Simulation summary

We ran PET-OMat-S (machine-learned potential) on CuLa₃ (Cmcm, no. 63) and found that its unit cell volume (Z = 4) is 488.5 Å³.
When Al₄IrNiSc₂ (Amm2, no. 38) is calculated with r2SCAN, the unit cell volume is 264.3 Å³, the number of formula units Z is 2 and the volume per atom is 16.52 Å³.
When Cs₅O₂F₅ (Cmmm, no. 65) is calculated with HSE06+D3, the unit cell volume is 622.3 Å³, the number of atoms in the cell is 24 and the volume per atom is 25.93 Å³.
When InZnScO₄ (Imma, no. 74) is calculated with BEEF-vdW, the unit cell volume is 360.9 Å³ and the number of atoms in the cell is 28.
We ran r2SCAN on Zn₂SrN₂ (P3̄m1, no. 164) and found that its unit cell volume (Z = 1) is 67.45 Å³.
When Ag6P2Te7S (Pm) is calculated with r2SCAN, the unit cell volume is 467.5 Å³ and the number of atoms in the cell is 16.
When BiNiSe (P2₁3, no. 198) is calculated with PBEsol, the unit cell volume is 232.4 Å³ and the number of formula units Z is 4.
When pyrite-type OsS₂ is calculated with PET-OMAD-S (machine-learned potential), the unit cell volume (Z = 4) is 175.5 Å³.
When AuK₂As (Cmme, no. 67) is calculated with r2SCAN+rVV10, the unit cell volume is 486.9 Å³ and the number of atoms in the cell is 16.
We ran r2SCAN on SbP₃ (R3, no. 146) and found that its unit cell volume (hexagonal axes, 12 atoms) is 278.3 Å³.
We ran PBEsol on AuLiP₂ (C2/m, no. 12) and found that its unit cell volume is 147.0 Å³, its number of formula units Z is 2 and its volume per atom is 18.37 Å³.
When AlGaO₃ (R3̄, no. 148) is calculated with PBEsol, the unit cell volume (hexagonal axes, 30 atoms) is 274.5 Å³.
We ran PET-OMAD-S (machine-learned potential) on ZnCdS₂ (R3m, no. 160) and found that its unit cell volume (hexagonal axes) is 262.7 Å³ and its number of formula units Z is 3.
When Fe₃MnGeAs₃ (Pm, no. 6) is calculated with r2SCAN, the unit cell volume (Z = 1) is 115.6 Å³ and the volume per atom is 14.45 Å³.
We ran r2SCAN+D3(BJ) on Bi₂Ca₄O (I4/mmm, no. 139) and found that its unit cell volume (Z = 2) is 364.4 Å³.
We ran r2SCAN on Ga₂CdO₄ (R3m, no. 160) and found that its unit cell volume (hexagonal axes, 168 atoms) is 1922 Å³.
We ran AM05 on Al₂SrSi₂O₈ (P3̄, no. 147) and found that its unit cell volume (Z = 1) is 180.1 Å³.
When Li3ScAs2 (P-3m1) is calculated with optB88-vdW, the unit cell volume is 97.26 Å³ and the number of formula units Z is 1.
When In3Al3As5P (Cm) is calculated with r2SCAN, the unit cell volume (24 atoms) is 600.5 Å³.
We ran r2SCAN on Ga₃Cu₂ (P3̄m1, no. 164) and found that its unit cell volume is 74.65 Å³ and its number of atoms in the cell is 5.
When CuO (Fm3̄m, no. 225) is calculated with PBEsol, the unit cell volume (8 atoms) is 72.95 Å³ and the volume per atom is 9.118 Å³.
We ran r2SCAN on LaV₃SiBi (Amm2, no. 38) and found that its unit cell volume (156 atoms) is 3234 Å³.
We ran PBE on tetragonal KSbF₆ (P4₂/mcm, no. 132) and found that its unit cell volume is 290.2 Å³, its number of atoms in the cell is 16 and its volume per atom is 18.14 Å³.
When Co₂RuSi₃ (P4/mmm, no. 123) is calculated with PBEsol, the unit cell volume (Z = 1) is 66.54 Å³.
We ran r2SCAN on Ge₄SnSe₂Te₃ (R3̄m, no. 166) and found that its unit cell volume (hexagonal axes) is 773.7 Å³ and its number of formula units Z is 3.
We ran PBEsol on YH₃O₃ (P6₃, no. 173) and found that its unit cell volume is 116.3 Å³, its number of formula units Z is 2 and its volume per atom is 8.304 Å³.
When Ga₂Mg₂La (P4/mmm, no. 123) is calculated with r2SCAN, the unit cell volume (Z = 1) is 115.3 Å³ and the volume per atom is 23.06 Å³.
We ran r2SCAN on Mg2SO (Cmmm) and found that its unit cell volume (Z = 4) is 277.4 Å³.
We ran PET-OMAD-S (machine-learned potential) on PdLi₂Sb (F4̄3m, no. 216) and found that its unit cell volume is 249.5 Å³ and its number of atoms in the cell is 16.
We ran PBE+D3(BJ) on AgLiO (F4̄3m, no. 216) and found that its unit cell volume is 150.8 Å³ and its number of formula units Z is 4.
We ran PBEsol on PtTiSi (F4̄3m, no. 216) and found that its unit cell volume (Z = 4) is 199.7 Å³.
We ran r2SCANh on Hg₂SeS (Cmmm, no. 65) and found that its unit cell volume is 462.8 Å³ and its number of atoms in the cell is 16.